DFT results

Task: estimate the r²SCAN+rVV10 result for Ac$_2$NI$_2$Cl [Ibam] (temperature: 300 K).
Answer: median mean free path of heat-carrying phonons 8.5 nm, κ-weighted median phonon speed 1.6 km/s and median phonon scattering time for heat-carrying modes 7.1 ps

Q: What does DFT (r2SCAN) give for Sr$_2$PbF$_6$ [Immm] (temperature: 300 K)?
A: The median mean free path of heat-carrying phonons is 27 nm, the κ-weighted median phonon speed is 2.2 km/s and the median phonon scattering time for heat-carrying modes is 10 ps.

Q: What does DFT (r2SCAN) give for α-lanthanum scandium borate (temperature: 300 K)?
A: The median mean free path of heat-carrying phonons is 6.6 nm, the κ-weighted median phonon speed is 2.3 km/s and the median phonon scattering time for heat-carrying modes is 2.9 ps.

Q: What does DFT (r2SCAN) give for CaZnAsF [P4/nmm] (temperature: 300 K)?
A: The median mean free path of heat-carrying phonons is 11 nm, the κ-weighted median phonon speed is 2.2 km/s and the median phonon scattering time for heat-carrying modes is 5.8 ps.